Simulation summary

CsZnPO4 [Pna21] was studied in HSE06 hybrid DFT, where its ε∞ equals 2.52, its real part of the refractive index equals 1.59, its Δn equals 0.012, its optical reflectivity at photon energies below Eg equals 0.051 and its αe equals 9.44 Å³ per formula unit. the barium strontium molybdenum oxide Ba3SrMo4O16 [#1] was studied in HSE06 hybrid DFT, where its ε∞ equals 3.29, its real part of the refractive index equals 1.81, its Δn equals 0.005, its optical reflectivity at photon energies below Eg equals 0.084 and its αe equals 40.2 Å³ per formula unit. Within r2SCAN meta-GGA, B2H2In2O18P4Rb2 [#2] is found to have an ε∞ of 2.59, a lattice contribution to the static dielectric constant of 3.41, a real part of the refractive index of 1.61, a Δn of 0.016, an optical reflectivity at photon energies below Eg of 0.055 and an αe of 30.9 Å³ per formula unit. Within r2SCAN meta-GGA, Lu2O2(O2) [C2/m] is found to have an ε∞ of 3.97, a lattice contribution to the static dielectric constant of 6.63, a real part of the refractive index of 1.99, a Δn of 0.162, an optical reflectivity at photon energies below Eg of 0.110 and an αe of 8.63 Å³ per formula unit. BiCdClS2 [#62] was studied in HSE06 hybrid DFT, where its ε∞ equals 6.84, its real part of the refractive index equals 2.62, its Δn equals 0.382, its optical reflectivity at photon energies below Eg equals 0.200 and its αe equals 19.1 Å³ per formula unit. Within r²SCAN0, Ba7PbAl16O32 [P3] is found to have an ε∞ of 2.76, a lowest Γ-point optical vibrational wavenumber of 40 cm^-1 and a max. Gamma-point phonon frequency (incl. LO/TO splitting) of 969 cm^-1. the potassium thulium sulfide KTmS2 [#166] was studied in HSE06 hybrid DFT, where its ε∞ equals 4.31, its real part of the refractive index equals 2.08, its Δn equals 0.220, its optical reflectivity at photon energies below Eg equals 0.122 and its αe equals 12.5 Å³ per formula unit. Within HSE06 hybrid DFT, Sr3(AsO4)2 [R-3m] is found to have an ε∞ of 3.06, a real part of the refractive index of 1.75, a Δn of 0.018, an optical reflectivity at photon energies below Eg of 0.074 and an αe of 17.6 Å³ per formula unit.